Ca₂PH (No. 166) by derived from diffusion Monte Carlo on cohesion (with LDA's fixed nodes) and from the RPA on formation and cohesion (on r2SCAN's orbitals) -> RPA underbinding in the cohesive energy 0.13 eV/atom